Calculated properties

According to r2SCAN+D3, NdFeO3 in Pnma has a cell volume of 235.4 Å³ and a number of formula units Z of 4.
At the r2SCAN+rVV10 level, Sr3CuSbTe2 in P63/mmc, No. 194 shows a unit cell volume of 446.0 Å³, a number of formula units Z of 2 and a volume per atom of 31.86 Å³.
According to PET-OMat-S (machine-learned potential), Mn3Ir in P63/mmc, No. 194 has a unit cell volume of 92.48 Å³ and a number of formula units Z of 2.
At the r2SCAN meta-GGA level, CsSbF6 in R-3 shows a volume of the conventional unit cell (hexagonal axes, 24 atoms) of 433.4 Å³.
According to PET-OMAD-S (machine-learned potential), TiTaMo2 in Pmmm, No. 47 has a unit cell volume (Z = 1) of 63.37 Å³ and a volume per atom of 15.84 Å³.
According to r2SCAN meta-GGA, ThMn3CoB in P6/mmm has a unit cell volume of 175.1 Å³ and a number of formula units Z of 2.
At the SevenNet-0 (machine-learned potential) level, PbCd3Se4 in R3m, No. 160 shows a unit cell volume (hexagonal axes, Z = 3) of 770.0 Å³.
According to PET-MAD-S 1.6 (machine-learned potential), Zr2PtNiSn2 in R3m, No. 160 has a conventional cell volume (hexagonal axes, Z = 3) of 366.6 Å³.
According to r2SCAN meta-GGA, Mo2NiP3 in C2/m, No. 12 has a unit cell volume of 336.2 Å³, a number of atoms in the cell of 24 and a volume per atom of 14.01 Å³.
At the HSE06 hybrid DFT level, SrZnGeS4 in I-4, No. 82 shows a conventional cell volume (14 atoms) of 336.7 Å³.
According to HSE06 hybrid DFT, HfRh in Pm-3m, No. 221 has a cell volume (2 atoms) of 34.14 Å³.
According to GGA-PBE, La5Sn3 in I4/mcm, No. 140 has a unit cell volume (Z = 4) of 1046 Å³ and a volume per atom of 32.69 Å³.
According to r2SCAN meta-GGA, PaAl4 in Cmcm, No. 63 has a unit cell volume (Z = 4) of 382.8 Å³.
According to AM05, Sn2Pb3Si3 in Amm2, No. 38 has a volume of the conventional unit cell of 503.8 Å³ and a number of atoms in the cell of 16.
At the MACE-MPA-0 (machine-learned potential) level, Ti2NbVO8 in P2/m, No. 10 shows a conventional cell volume (Z = 1) of 135.5 Å³.
According to r2SCAN meta-GGA, AgAuF in P3m1 has a unit-cell volume of 44.85 Å³ and a number of formula units Z of 1.
According to PET-MAD-S 1.6 (machine-learned potential), anti-NiAs-type NbN has a cell volume V (Z = 2) of 42.87 Å³ and a volume per atom of 10.72 Å³.
At the r2SCAN meta-GGA level, BaCa2Zn4 in Immm, No. 71 shows a conventional cell volume of 381.8 Å³ and a number of atoms in the cell of 14.
At the r2SCAN+rVV10 level, PN9S in P21/c shows a volume of the unit cell of 695.6 Å³ and a number of atoms in the cell of 44.
According to r2SCAN+rVV10, C10H10Cl4MnN2 in C2/c has a cell volume (108 atoms) of 1202 Å³ and a volume per atom of 11.13 Å³.
According to r2SCAN meta-GGA, Zr3W3Ir2 in Pmm2, No. 25 has a cell volume of 138.6 Å³ and a number of formula units Z of 1.
At the r2SCAN meta-GGA level, Sc4RhCo2Mg in R-3m, No. 166 (remark: doubtful: a missing or small moment may come from starting with too little spin, or none) shows a unit cell volume (hexagonal axes) of 405.4 Å³ and a number of atoms in the cell of 24.
According to HSE06 hybrid DFT, HfZr3CN3 in Pm-3m has a unit-cell volume (8 atoms) of 96.29 Å³.
At the r2SCAN meta-GGA level, TaGa2Ge2 in P4mm, No. 99 shows a cell volume of 94.00 Å³, a number of formula units Z of 1 and a volume per atom of 18.80 Å³.